When holes in Y2VO4(AsO4) [I-4m2] is calculated with HSE06 with spin–orbit coupling, the Seebeck coefficient at 300 K (doping 1e+18 per cm³) is 701 μV/K, the Seebeck coefficient at 300 K (doping 1e+19 per cm³) is 503 μV/K, the Seebeck coefficient at 300 K (doping 1e+20 per cm³) is 307 μV/K and the Seebeck coefficient at 300 K (doping 1e+21 per cm³) is 140 μV/K.
When free carriers (electrons) in Cs₃TiF₇ [P4/mbm] is calculated with r2SCAN with spin–orbit coupling (remark: The electrons are so heavy that they may hop rather than move in bands, which the calculation assumes), the Seebeck coefficient at 300 K (doping 1e+18 per cm³) is -833 μV/K, the Seebeck coefficient at 300 K (doping 1e+19 per cm³) is -634 μV/K, the Seebeck coefficient at 300 K (doping 1e+20 per cm³) is -436 μV/K and the Seebeck coefficient at 300 K (doping 1e+21 per cm³) is -236 μV/K.
We ran r2SCAN with spin–orbit coupling on valence-band holes in BaAu₂F₁₂ [P-4m2] (remark: The holes are so heavy that they may hop rather than move in bands, which the calculation assumes) and found that its Seebeck coefficient at 300 K (doping 1e+18 per cm³) is 698 μV/K, its Seebeck coefficient at 300 K (doping 1e+19 per cm³) is 500 μV/K, its Seebeck coefficient at 300 K (doping 1e+20 per cm³) is 307 μV/K and its Seebeck coefficient at 300 K (doping 1e+21 per cm³) is 142 μV/K.
We ran HSE06 with spin–orbit coupling on free carriers (electrons) in RuB2-type OsB₂ and found that its Seebeck coefficient at 300 K (doping 1e+18 per cm³) is 0 μV/K, its Seebeck coefficient at 300 K (doping 1e+19 per cm³) is 0 μV/K, its Seebeck coefficient at 300 K (doping 1e+20 per cm³) is 0 μV/K and its Seebeck coefficient at 300 K (doping 1e+21 per cm³) is -1 μV/K.
We ran HSE06 with spin–orbit coupling on valence-band holes in BaAl₄S₇ [Pmn2₁] and found that its Seebeck coefficient at 300 K (doping 1e+18 per cm³) is 614 μV/K, its Seebeck coefficient at 300 K (doping 1e+19 per cm³) is 415 μV/K, its Seebeck coefficient at 300 K (doping 1e+20 per cm³) is 218 μV/K and its Seebeck coefficient at 300 K (doping 1e+21 per cm³) is 46 μV/K.
When free carriers (electrons) in Ca₂AgScTe₄ [P2/m] is calculated with r2SCAN with spin–orbit coupling (remark: The undoped crystal's own electrons and holes change the coefficient by 10 μV/K or more up to 10¹⁹ per cm³ at 600 K and up to 10²⁰ at 900 K, and the second set's often at heavier doping and lower temperature too. Those values hang on the gap, and on giving electrons and holes the same relaxation time. r2SCAN usually makes a gap too narrow. HSE06 gives these bands a gap of 0.77 eV), the Seebeck coefficient at 300 K (doping 1e+18 per cm³) is -503 μV/K, the Seebeck coefficient at 300 K (doping 1e+19 per cm³) is -308 μV/K, the Seebeck coefficient at 300 K (doping 1e+20 per cm³) is -124 μV/K and the Seebeck coefficient at 300 K (doping 1e+21 per cm³) is -23 μV/K.
When electrons in Ba2ZnAsN [P21/m] is calculated with HSE06 with spin–orbit coupling, the Seebeck coefficient at 300 K (doping 1e+18 per cm³) is -586 μV/K, the Seebeck coefficient at 300 K (doping 1e+19 per cm³) is -388 μV/K, the Seebeck coefficient at 300 K (doping 1e+20 per cm³) is -195 μV/K and the Seebeck coefficient at 300 K (doping 1e+21 per cm³) is -51 μV/K.
We ran r2SCAN with spin–orbit coupling on valence-band holes in scheelite-type CaSeO₄ (remark: The holes are so heavy that they may hop rather than move in bands, which the calculation assumes) and found that its Seebeck coefficient at 300 K (doping 1e+18 per cm³) is 820 μV/K, its Seebeck coefficient at 300 K (doping 1e+19 per cm³) is 622 μV/K, its Seebeck coefficient at 300 K (doping 1e+20 per cm³) is 424 μV/K and its Seebeck coefficient at 300 K (doping 1e+21 per cm³) is 225 μV/K.